At the PBEsol level, Al$_{2}$PbS$_{4}$ (I422, No. 97) shows a unit cell volume of 313.4 Å³ and a number of atoms in the cell of 14.

At the r2SCAN level, Mg$_{11}$Er$_{2}$Si (P4/nmm, No. 129) shows a cell volume of 640.6 Å³, a number of atoms in the cell of 28 and a volume per atom of 22.88 Å³.

At the r²SCAN+U level, NiGaO3 (P21/m) shows a cell volume (Z = 16) of 856.8 Å³.

At the rVV10 level, Ge$_{2}$Ga$_{2}$Te$_{5}$ (P$\bar{3}$m1, No. 164) shows a volume of the unit cell of 256.9 Å³ and a number of atoms in the cell of 9.